First-principles data

crystalline MgTa on amorphous ZrO2 with 2 O/nm² between them; r2SCAN (remark: a learned potential made the glass; this method failed its lab check); effective work function of the metal on the dielectric: 3.556 eV
CsPaSe3 in Pm-3m; r2SCAN; ε_∞ (r2SCAN): 8.86
amorphous SiLaOx (Si:La = 62:38); r²SCAN+rVV10 (remark: a learned potential made the glass); volumetric mass density: 4.14 g/cc
amorphous Ge–Te–Se (24 at.% Ge, 14 at.% Te and 62 at.% Se); r²SCAN+rVV10 (remark: a learned potential made the glass); mass per unit volume: 4.381 g/cc; Young's modulus of elasticity: 14.556 GPa; average CN: 2.497; average nearest-neighbor bond length: 2.425 Å; ΔE_f: -0.127 eV atom⁻¹
SrRh6Si4 in P-6m2; r2SCAN; unscreened free-carrier plasma energy ħω_p: 3.32 eV; lowest principal unscreened plasma frequency: 3.26 eV; energy of the lowest plasmon mode: 18.41 eV; solar absorptivity of the opaque material: 45 %; daylight transmittance of a 10 nm film: 21 %; hyperbolic spectral bandwidth Δ(ħω): 0.00 eV
PoBr in C2/m; r²SCAN+rVV10 shifted to the HSE06 gap; computed onset–gap separation (E_onset − E_gap): 0.68 eV; E_onset (direct absorption, α = 10/μm): 2.12 eV; direct optical absorption coefficient α at λ = 589 nm: 9.7 per μm; ideal solar cell efficiency η (thickness L = 0.5 μm, direct absorption): 17.6 %
cinnabar (mercury sulfide); r2SCAN; computed maximum bandgap in the neighbourhood of the Fermi energy: 1.756 eV; computed HOMO-LUMO energy gap ΔE_HL: 1.756 eV; vs expt.: band gap 2.1 eV (red HgS)
Y6AsTe2Se3 in C2/m; r²SCAN+rVV10; C11: 124 GPa; C12: 42.0 GPa; C13: 59.1 GPa; C22: 122 GPa; C23: 58.4 GPa; C33: 114 GPa
RuAsP in Pmn21, at 600 K; r2SCAN; a-axis lattice thermal conductivity of a single 100 nm grain: 12 W/m-K; grain-interior phonon thermal conductivity parallel to b at 100 nm grain size: 9.3 W/m-K; κ_L ∥ c (within one 100 nm grain): 10 W/m-K
BaCr2O4 in Pmmn, at 600 K; r²SCAN+U; a-axis lattice thermal conductivity of a single 100 nm grain: 8.0 W/m-K; grain-interior phonon thermal conductivity parallel to b at 100 nm grain size: 2.5 W/m-K; κ_L ∥ c (within one 100 nm grain): 8.3 W/m-K
Fe6Al2SnPb3 in Imm2, at 9 GPa; PBEsol; DOS within ~0.4 eV of E_F: 0.627 states/eV per atom; spin polarization near the Fermi level: -49.99 %; maximum atom-resolved spin moment: 1.768 μ_B
CsAu2F7 (001) surface in C2/c, 12.6 Å film; r²SCAN+D3(BJ)-ATM; surface energy per unit area: 0.17 J/m^2
La5MgCu4 in P4/mmm; r2SCAN; elastic shear modulus: 18.9 GPa; Young's modulus of elasticity: 50.2 GPa; Poisson's coefficient ν: 0.33; crystal density: 6.29 g/cc; bulk modulus −V(∂P/∂V): 48.5 GPa; A_U: 0.30
YScNiIr in F-43m; r2SCAN; real part of the dielectric function at 633 nm: -3.5; imaginary dielectric function ε_2(633 nm): 9.9
tetragonal silver indium selenide; revPBE+D3; ΔH_f: -0.30 eV atom⁻¹; vs expt.: formation enthalpy -241.8 kJ/mol
PdSBrCl in P-1; r²SCAN+rVV10; hole effective mass m_h* at 10° to the [11−1] axis: 1.1 m_e; effective hole mass along a direction 20 degrees from the crystallographic b axis: 5.7 m_e; hole effective mass at 27° from the a axis: 9.6 m_e
K3Pa2NpSe6 in C2/m; r²SCAN+rVV10; Pa–Se nearest-neighbor distance: 2.91 Å; Np–Se nearest-neighbor distance: 2.95 Å; K–Se nearest-neighbor distance: 3.23 Å
MnTaO4 in P-1, at 300 K; r²SCAN+U; κ_L,a: 8.4 W/m-K; κ_L along b: 10 W/m-K; κ_L along c: 6.6 W/m-K
ZrNb2C2 in Immm; r2SCAN; unscreened free-carrier plasma energy ħω_p: 4.10 eV; lowest principal unscreened plasma frequency: 2.59 eV; energy of the lowest plasmon mode: 18.25 eV; solar absorptivity of the opaque material: 48 %; daylight transmittance of a 10 nm film: 26 %; hyperbolic spectral bandwidth Δ(ħω): 0.00 eV
cubic sodium tungstate; PBE0; ΔH_f: -2.17 eV atom⁻¹; vs expt.: formation enthalpy -1544.7 kJ/mol (single crystal, 298.15 K, solution calorimetry)
Cd3Zn2Se4Te in Cm, neutral Se-on-Cd antisite (site 2 of 3), 30-atom cell; B1WC; computed maximum bandgap in the neighbourhood of the Fermi energy: 1.040 eV; computed HOMO-LUMO energy gap ΔE_HL: 1.040 eV
LaNb2O6 in C2/m; r2SCAN; elastic shear modulus: 61.0 GPa; Young's modulus of elasticity: 159 GPa; Poisson's coefficient ν: 0.30; crystal density: 5.45 g/cc; bulk modulus −V(∂P/∂V): 125 GPa; A_U: 2.1
Mg2HgZnTe4 in R3m; PET-OMat-S (machine-learned potential); elastic stiffness coefficient c44: 11.47 GPa; isotropic Poisson ratio (VRH): 0.331; polycrystalline P-wave velocity: 3.248 km s⁻¹; polycrystalline transverse sound velocity: 1.634 km s⁻¹; elastic Debye temperature θ_D: 168.7 K
YbPb2P2 in R-3m; r²SCAN+rVV10; ratio of absorption cross-section to particle volume for a small sphere suspended in water at wavelengths of 400 to 700 nm: 6.4 μm²/μm³; ratio of absorption cross-section to particle volume for a small sphere suspended in water at wavelengths of 700 to 1350 nm: 4.3 μm²/μm³